| Crystal | Symmetry | Case | Theory | Remark | Result |
|---|---|---|---|---|---|
| Na14Cd2O9 | P-3, trigonal | Tb incorporated on the Na sublattice (Tb_{Na}), Wyckoff site 6g, x = 0.04, y = 0.36, z = 0.09, growth conditions minimizing the defect's E_form | r2SCAN with HSE06 band edges | further charges may be stable | formation energy with the Fermi level at midgap 0.73 eV |
| MnIr3Al2 | P4/mmm, tetragonal | - | r2SCAN | not the ground state | density of electronic states g(E) within roughly 0.2 eV on either side of the Fermi level 0.242 states/eV per atom; spin polarization P close to the Fermi level 54.48 %; max. atomic spin moment m_s 3.913 Bohr magnetons |
| FePt8 | I4/mmm, tetragonal | - | r2SCAN | metallic, and in good metals electrons carry most of the heat | K/μ 3.01; compressional wave velocity 4.36 km/s; S-wave velocity V_S 2.09 km/s; average acoustic velocity 2.35 km/s; Debye temperature 284 K; κ_min 0.78 W/m·K |
| Mg2ZnCrN4 | I-42m, tetragonal | - | r2SCAN | - | number of 3d electrons per zinc atom in filled states 9.9; band center ε_3d − E_VBM of occupied Zn states -5.78 eV; number of 3d electrons per chromium atom in filled states 4.2; band center ε_3d − E_VBM of occupied Cr states -3.50 eV; number of 2p electrons per nitrogen atom in filled states 4.5; band center ε_2p − E_VBM of occupied N states -2.43 eV |
| YAsS | P4/nmm | - | r2SCAN | - | unscreened plasma energy of the conduction electrons 5.29 eV; smallest eigenvalue of the unscreened plasma frequency tensor 0.38 eV; lowest plasmon excitation energy 18.06 eV; localized surface plasmon resonance quality factor −ε_1/ε_2 at 633 nm 0.54; total solar absorptance of an opaque surface 45 % |
| crystalline Mo3NbC4/amorphous ZrO2, with 2 interfacial O atoms per nm² | - | - | r2SCAN | a learned potential made the glass | vacuum work function of the separated metal slab 5.148 eV; ideal work of separation with unrelaxed surfaces 3.092 J m-2 |
| In6MoO12 | R-3 | In on Mo's site, in the growth that favours it most | r2SCAN with HSE06 band edges | - | formation energy with the Fermi level at midgap 2.74 eV |
| C4H10Se | P1 | - | HSE06+D3(BJ) | - | theoretical E_g (direct) 4.681 eV |
| Y8As4PS3 | R-3m, rhombohedral | - | r2SCAN | - | Y–P nearest-neighbor distance 2.82 Å; Y–As nearest-neighbor distance 2.84 Å; Y–S nearest-neighbor distance 2.85 Å |
| CaYNi2As2 | P-3m1 | Sb substituting for As, 25% Sb | LDA | - | density of electronic states g(E) within roughly 0.4 eV on either side of the Fermi level 0.664 states/eV per atom |
| Zn2Cr2O7 | Cm | - | r2SCAN+U | - | width of the fully spin-polarized energy window below the VBM 1.16 eV; energy separation between the spin-up and spin-down conduction band minima 0.19 eV |
| CdY4Zn2Al | R-3m, rhombohedral | - | PBEsol | - | lowest zone-centre optic mode frequency (negative when imaginary) 81.28 cm-1; phonon contribution to the basal-plane electrical resistivity at room temperature 57.22 micro-ohm cm; phonon resistivity ρ_ph parallel to c at room temperature 83.96 micro-ohm cm; λ 0.378; electron mean free path at room temperature 3.290 nm |
| Y2Sc2Si2C | I4/mmm, tetragonal | - | r2SCAN | - | silicon electric field gradient (V_zz) -0.97 ×10²¹ V/m²; asymmetry parameter of the electric field gradient at Si 0.00; carbon electric field gradient (V_zz) 0.99 ×10²¹ V/m²; asymmetry parameter of the electric field gradient at C 0.00 |
| Gd2Ag | I4/mmm, tetragonal | - | r2SCAN | - | reflectance at 450 nm 51 %; reflectance at 550 nm 53 %; reflectance at 633 nm 50 %; reflectance at 650 nm 50 % |
| ScAlP2 | Pmn21 | - | r2SCAN+rVV10 | - | V/N 20 Å³ per atom |
| Ba2NpSe4 | Pbam, orthorhombic | - | r2SCAN+rVV10 | - | magnetic moment per atom 0.4 μB per atom |